formula & space group & theory & result \\
\hline
AsTeBr & R3m & HSE06+D3 & unit cell volume (hexagonal axes, 9 atoms) 246.1 Å³ \\
chromium boride CrB3 & R-3m & DFT (r2SCAN) & unit cell volume (hexagonal axes) 196.1 Å³; number of formula units Z 6 \\
manganese tin germanide Mn2SnGe & I4mm & r2SCAN+SOC & unit cell volume 119.1 Å³; number of formula units Z 2 \\
aluminum tungsten nitride Al2W3N6 & Cmcm & DFT (r2SCAN) & unit cell volume 462.0 Å³; number of atoms in the cell 44 \\
calcium palladium aluminum germanide CaPdAl2Ge & I4mm & DFT (r2SCAN) & unit cell volume (Z = 2) 189.7 Å³ \\
Heusler DyAu2In & - & SevenNet-l3i5 (machine-learned potential) & unit cell volume (Z = 4) 343.5 Å³ \\
B6P5As & Cm & DFT (PBEsol) & unit cell volume (Z = 2) 285.2 Å³ \\
Na5PS4Br2 & Amm2 & r2SCAN+rVV10 & unit cell volume (24 atoms) 589.7 Å³; volume per atom 24.57 Å³ \\
cubic perovskite calcium tin oxide & - & DFT (PBEsol) & unit cell volume (5 atoms) 64.93 Å³ \\
potassium magnesium mercury iodide K2MgHgI6 & P1 & r2SCAN+rVV10 & unit cell volume 428.1 Å³; number of formula units Z 1 \\
cesium potassium calcium antimonide CsKCa2Sb2 & P4mm & PET-OMat-S (machine-learned potential) & unit cell volume 252.0 Å³; number of formula units Z 1 \\
zinc indium sulfide Zn2In2S5 & R3m & DFT (r2SCAN) & unit cell volume (hexagonal axes, 27 atoms) 597.2 Å³ \\
BaSrTe2O6 & Pm & DFT (PBEsol) & unit cell volume (10 atoms) 171.5 Å³ \\
lanthanum thallium sulfide LaTlS2 & Imma & MACE-MPA-0 (machine-learned potential) & unit cell volume (Z = 8) 906.4 Å³ \\
AlAgZn intermetallic & P-6m2 & WC & unit cell volume 48.28 Å³; number of formula units Z 1; volume per atom 16.09 Å³ \\
Pb2Ge5C & P3m1 & MACE-MPA-0 (machine-learned potential) & unit cell volume (8 atoms) 194.0 Å³ \\
cristobalite-like boron orthophosphate & - & hybrid DFT (HSE06) & unit cell volume 128.5 Å³; number of atoms in the cell 12 \\
Pa3Co20B6 & Fm-3m & DFT (r2SCAN) & unit cell volume 1238 Å³; number of atoms in the cell 116 \\
Sr2Ni2In5Sn & C2 & DFT (PBEsol) & unit cell volume (Z = 2) 474.9 Å³; volume per atom 23.74 Å³ \\
w-boron nitride & - & DFT (LDA) & unit cell volume (4 atoms) 23.10 Å³ \\
W3TaNb2Pt6 & C2/m & DFT (PBEsol) & unit cell volume 370.6 Å³; number of atoms in the cell 24 \\
europium hafnium oxide Eu2HfO4 & P21/c & DFT (PBE) & unit cell volume (Z = 2) 214.2 Å³; volume per atom 15.30 Å³ \\
La4As3 & I-43d & r2SCAN+rVV10 & unit cell volume 773.9 Å³; number of atoms in the cell 28 \\
Ba2Ag5Ga3 & P-4m2 & DFT (r2SCAN) & unit cell volume (Z = 1) 236.5 Å³ \\